First-principles data

Crystal & Space group & System & Theory & Energy relative to the I212121 ordering [meV atom⁻¹] \\
\hline
AgAlSTe & C2 & C2 order & r²SCAN & 9.923 \\